Calculated properties

Calculations on tetragonal Ba2CdAl7 (P-4m2, #115) with DFT-r2SCAN yield a formation energy of -0.28 eV/atom.
With DFT-r2SCAN, we obtain for monoclinic Pt4CoCu5 (C2/m, #12) a formation energy of -0.14 eV/atom.
With r2SCAN+U, we obtain for monoclinic Gd3YFe4O12 (Pm, #6) a formation energy of -2.83 eV/atom.
With r2SCAN+U, we obtain for CeAmCl6 (P-6) a formation energy of -2.51 eV/atom.
Calculations on tetragonal Ag3InAl2Se6 (I-4, #82) with r2SCAN+rVV10 yield a formation energy of -0.64 eV/atom.
With RPA@r2SCAN, we obtain for RbCaIrH6 (F-43m) a formation energy of -0.45 eV/atom.
Calculations on alpha-hafnium with DFT-r2SCAN yield a formation energy of 0.00 eV/atom.
Calculations on Rh6ZnAgGa4 (I4/mmm) with DFT-HSE06 yield a formation energy of -0.73 eV/atom.
Calculations on tetragonal ZnZr2Sn (I4/mmm, #139) with DFT-r2SCAN yield a formation energy of -0.44 eV/atom.
With r2SCAN+rVV10, we obtain for orthorhombic LaScC (Pmmn, #59) a formation energy of -0.40 eV/atom.
With HSEsol, we obtain for monoclinic CaYBiSe4 (P2/m, #10) a formation energy of -1.54 eV/atom.
Calculations on trigonal LaMgAg2Al2 (P-3m1, #164) with DFT-r2SCAN yield a formation energy of -0.31 eV/atom.
Calculations on monoclinic Hf5ZrN5 (C2/m, #12) with DFT-r2SCAN yield a formation energy of -1.77 eV/atom.
With WC, we obtain for tetragonal AgAuZnGeTe4 (I-4, #82) ((1,1) superlattice) (remark: doubtful: it includes the strain energy of another functional's geometry) a formation energy of 0.00 eV/atom.
Calculations on tetragonal hafnium diarsenide (HfAs2) (I4/mcm, #140) with DFT-r2SCAN yield a formation energy of -0.81 eV/atom.
With DFT-r2SCAN, we obtain for tetragonal SrNiIrB2 (I-4m2, #119) a formation energy of -0.48 eV/atom.
With DFT-r2SCAN, we obtain for tetragonal ScPd2Sb (I4/mmm, #139) a formation energy of -0.86 eV/atom.
Calculations on tetragonal Li5PSe (P4/mmm, #123) with MACE-MPA-0 (machine-learned potential) yield a formation energy of -0.88 eV/atom.
Calculations on CaMg3Zn (I4mm) with BEEF-vdW yield a formation energy of -0.07 eV/atom.
Calculations on orthorhombic Mg4Ag2InGaS8 (Amm2, #38) with AM05 yield a formation energy of -0.90 eV/atom.
Calculations on Ag2BiNi2V2O8(AsO4) (Cc) with r2SCAN+U yield a formation energy of -1.59 eV/atom.
Calculations on orthorhombic Ca3Pd5Zn6 (Pmmn, #59) with DFT-r2SCAN yield a formation energy of -0.59 eV/atom.
With DFT-r2SCAN, we obtain for tetragonal BaMgPF (P4/nmm, #129) a formation energy of -2.31 eV/atom.
Calculations on triclinic Ag9Si2O8(NO3) (P1, #1) with DFT-r2SCAN yield a formation energy of -0.93 eV/atom.
Calculations on triclinic YCr3O9 (P1, #1) with r2SCAN+U yield a formation energy of -2.18 eV/atom.
With DFT-r2SCAN, we obtain for rhombohedral Ge2TeSe (R3m, #160) a formation energy of -0.13 eV/atom.
Calculations on orthorhombic Nb3C (Pmmn, #59) with DFT-r2SCAN yield a formation energy of -0.36 eV/atom.
With DFT-r2SCAN, we obtain for cubic SrNbSe3 (Pm-3m, #221) a formation energy of -1.26 eV/atom.
With MACE-MPA-0 (machine-learned potential), we obtain for rhombohedral Cd7Se6Te (R3m, #160) a formation energy of -0.61 eV/atom.
Calculations on monoclinic lead sesquioxide (Pb2O3) (P21/c, #14) with r2SCAN+D4 yield a formation energy of -1.14 eV/atom. Experimentally, Pb2O3 (P21/c) has a formation enthalpy of -491.7 kJ/mol (298 K).
Calculations on rhombohedral Cd3ZnS4 (R3m, #160) with DFT-r2SCAN yield a formation energy of -0.84 eV/atom.
Calculations on InPtPd2 (P4/mmm) with DFT-HSE06 (remark: doubtful: it includes the strain energy of another functional's geometry) yield a formation energy of -0.57 eV/atom.